DFT results

compound, space group, functional, m*_DOS (electrons) [mₑ], Nc at 300 K [per cm³], energy distance to the next-lowest conduction band with the same spin orientation [eV], hole effective mass [mₑ], valence band DOS mass [mₑ], effective valence band density of states (300 K) [per cm³]
MnCa2I6, R-3, r2SCAN+U+rVV10, 5.1, 2.9e+20, 0.00, 13, 17, 1.8e+21